{"compound": "HSi", "space_group": "P-3m1", "method": "r2SCAN+rVV10", "K/μ": 1.26, "longitudinal sound velocity v_L [km s⁻¹]": 5.89, "transverse elastic wave velocity v_t [km s⁻¹]": 3.66, "average sound velocity [km s⁻¹]": 4.03, "θ_Debye [K]": 474, "minimum lattice thermal conductivity [W/(m K)]": 1.1}
{"compound": "LaxY1−xLuO3 (x = 0.5)/BaHfxTi1−xO3 (x = 0.5) interface, (001) orientation, at the in-plane lattice constant of BaHf0.5Ti0.5O3", "method": "a dielectric-dependent hybrid + spin-orbit coupling", "remark": "this method failed a lab check: barrier for electrons", "conduction-band offset (BaHf0.5Ti0.5O3 minus La0.5Y0.5LuO3) [eV]": -2.811}
{"compound": "NaAcI4", "space_group": "C2/m", "method": "r2SCAN+rVV10", "m_dh* [m_0]": 2.4, "300 K effective density of valence-band states N_V [cm^-3]": 9.4e+19, "splitting of the top two valence bands [eV]": 0.27}
{"compound": "O6RuScSr2", "space_group": "C2/m", "method": "DFT-r2SCAN", "K_0 [GPa]": 166}
{"compound": "SrMgZn17", "space_group": "R3m", "method": "DFT-r2SCAN", "reflectance at 450 nm [%]": 78, "reflectance at 550 nm [%]": 76, "reflectance at 633 nm [%]": 74, "reflectance at 650 nm [%]": 74}
{"compound": "Na3BP2", "space_group": "P21/c", "system": "Ni on Na's site, site 4e at 0.26 0.71 0.18", "method": "DFT-HSE06", "ε(+/0) − E_v [eV]": 0.67, "E_c − ε(+/0) [eV]": 1.94, "ε(0/-) − E_v [eV]": 2.24, "E_c − ε(0/-) [eV]": 0.37}
{"compound": "AuNbZn", "space_group": "P4/nmm", "method": "DFT-r2SCAN", "G-modulus [GPa]": 41.1, "elastic modulus [GPa]": 113, "Poisson's coefficient ν": 0.37, "crystallographic density D_x [g/cm^3]": 12, "bulk modulus [GPa]": 150, "elastic anisotropy index Aᵁ": 0.97}
{"compound": "ClI2OTa", "space_group": "C2/m", "method": "r2SCAN+rVV10 shifted to the HSE06 gap", "theoretical E_onset − E_g [eV]": 0.36, "direct optical absorption onset E_onset at 10 μm⁻¹ [eV]": 2.72, "linear absorption coefficient (direct transitions, 589 nm) [per μm]": 0.088, "ideal solar cell efficiency for a 0.5 μm thick absorber with direct absorption only [%]": 14.9}
{"compound": "CrGe2LiO6 pyroxene", "method": "HSEsol", "formation energy [eV/atom]": -2.04}
{"compound": "BaMg2Si2", "space_group": "I4/mmm", "system": "electrons", "method": "HSE06 + spin-orbit coupling", "thermopower at 300 K for a doping level of 1e+18 cm⁻³ [uV/K]": 5, "thermopower at 300 K for a doping level of 1e+19 cm⁻³ [uV/K]": 5, "thermopower at 300 K for a doping level of 1e+20 cm⁻³ [uV/K]": 4, "thermopower at 300 K for a doping level of 1e+21 cm⁻³ [uV/K]": -16}
{"compound": "Ag26O34W7", "space_group": "P2", "method": "DFT-HSE06", "formation energy [eV/atom]": -0.91}
{"compound": "Sr5Pt2", "space_group": "C2/c", "method": "DFT-r2SCAN", "Fermi-level density of states [per eV per atom]": 0.55}
{"compound": "Cl3F6Sb", "space_group": "Cmce", "method": "r2SCAN+rVV10", "energy above the convex hull [meV atom⁻¹]": 0.0, "cohesive energy of the solid [eV/atom]": 2.87, "crystallographic density D_x [g/cm^3]": 3.27, "E_form (SOC) [eV/atom]": -1.664}
{"compound": "I-42m Cu2CdSnS4(001) on Fm-3m LaN(100)", "method": "r2SCAN+rVV10", "ideal work of separation (W_sep) [J/m²]": 1.28, "minimum atom–atom distance between film and substrate [angstrom]": 1.93, "interfacial dipole [eV]": 1.45}
{"compound": "SrHf(PO4)2", "space_group": "P-3", "method": "DFT-HSE06", "theoretical E_g^dir [eV]": 6.49, "theoretical band gap with SOC [eV]": 6.36, "theoretical E_g^dir (with SOC) [eV]": 6.45}
{"compound": "β-Si3N4", "space_group": "P63/m", "system": "Ge on Si's site next to interstitial O", "method": "DFT-HSE06", "remark": "the host may rearrange around Ge_Si–O_i(-2)", "M_tot (q = -2) [Bohr magnetons]": 0}
{"compound": "Mn4GaGe3", "space_group": "R3", "method": "DFT-r2SCAN", "atomic volume [A^3/atom]": 14.5}
{"compound": "BaLaPd2Sb2", "space_group": "P-3m1", "method": "r2SCAN+rVV10", "G-modulus [GPa]": 29.0, "elastic modulus [GPa]": 76.6, "Poisson's coefficient ν": 0.32, "crystallographic density D_x [g/cm^3]": 7.38, "bulk modulus [GPa]": 67.6, "elastic anisotropy index Aᵁ": 0.40}
{"compound": "Ag3Al2La", "space_group": "P6/mmm", "method": "DFT-r2SCAN", "reflection dip wavelength λ_dip [nm]": 460, "R_min at the reflectivity dip [%]": 42}
{"compound": "HO8P2RbZn2", "space_group": "P-1", "system": "at 300 K", "method": "DFT-r2SCAN", "ρc_v [MJ/(m³ K)]": 1.83}
{"compound": "AlS4ScZn", "space_group": "Imma", "method": "DFT-r2SCAN", "frequency of the highest polar LO mode [cm-1]": 437}
{"compound": "Sr2AgF6", "space_group": "Cmce", "method": "DFT-r2SCAN", "RMS atomic displacement (F, a axis, 298 K) [angstrom]": 0.122, "root-mean-square displacement of fluorine atoms along b at 298 K [angstrom]": 0.119, "square root of the c-axis mean-square displacement (MSD) of F at 298 K [angstrom]": 0.119}
{"compound": "anti-rutile-structured Ti2N(111) covered by Pd(111)", "method": "r2SCAN+rVV10", "remark": "this method failed its lab check", "separation work [J/m²]": 3.97, "metal–substrate work of adhesion W_a (not exceeding 2σ_metal) [J/m²]": 3.78, "wetting angle θ [°]": 0}
{"compound": "IrScTi", "space_group": "P-62m", "method": "DFT-r2SCAN", "EFG V_zz (Sc) [×10²¹ V/m²]": 1.62, "Sc quadrupolar asymmetry parameter η_Q": 0.51, "Sc quadrupolar coupling constant C_Q (absolute value) [MHz]": 8.62, "maximum scandium nuclear quadrupole resonance (NQR) frequency [MHz]": 1.80, "EFG V_zz (Ti) [×10²¹ V/m²]": -2.76, "Ti quadrupolar asymmetry parameter η_Q": 0.07}
{"compound": "ordered Ga0.25Al0.75N", "space_group": "Cm", "system": "hole-type charge carriers", "method": "HSE06 + spin-orbit coupling", "peak τ-scaled power factor σS²/τ at 300 K under the constraint abs(S) ≥ 100 μV K⁻¹ [×10¹⁰ W/(m K² s)]": 12}
{"compound": "SiS2-type BeI2", "system": "copper interstitial", "method": "DFT-HSE06", "ε(+/-) − E_v [eV]": 3.17, "E_c − ε(+/-) [eV]": 1.61}
{"compound": "Co3Ni2Pt", "space_group": "P3m1", "method": "EAM (force field)", "polycrystalline shear modulus in the Voigt-Reuss-Hill approximation [GPa]": 61.60, "isotropic Young's modulus in the Voigt–Reuss–Hill (VRH) scheme [GPa]": 165.6, "elastic stiffness coefficient c11 [GPa]": 274.9, "elastic stiffness coefficient c12 [GPa]": 134.8, "elastic stiffness coefficient c13 [GPa]": 116.0, "elastic stiffness coefficient c33 [GPa]": 305.9}
{"compound": "ordered Cd0.5Zn0.5Te", "space_group": "Cm", "system": "tellurium on the zinc site, site 2a at 0.49 0 0.49", "method": "r2SCAN+rVV10 with HSE06 band edges", "unpaired electron count at charge +2": 0.00, "unpaired electron count at charge +1": 1, "unpaired electron count at charge 0": 0.00, "unpaired electron count at charge -1": 1, "unpaired electron count at charge -2": 0.00}
{"compound": "Ag3F12KMg4", "space_group": "Im-3", "method": "r2SCAN shifted to the HSE06 gap", "static refractive index n(0)": 1.53, "ion-clamped dielectric constant": 2.33, "refractive index at a wavelength of 589 nm": 1.54, "Abbe no.": 73, "direct optical absorption onset E_onset at 1 μm⁻¹ [eV]": 5.49, "theoretical E_onset − E_g [eV]": 0.90}
{"compound": "SrBi2Ta2O9(100) deposited on Si3Ge(110) [diamond structure (100)]", "method": "r2SCAN+rVV10", "minimum atom–atom distance between film and substrate [angstrom]": 1.64, "interfacial dipole [eV]": 0.61}
{"compound": "F6KRb2Rh", "space_group": "I4/m", "method": "DFT-HSE06", "theoretical E_g^dir [eV]": 4.69, "theoretical band gap with SOC [eV]": 4.58}
{"compound": "VF4", "space_group": "C2/c", "method": "r2SCAN+U+rVV10", "shortest V–F distance [angstrom]": 1.71}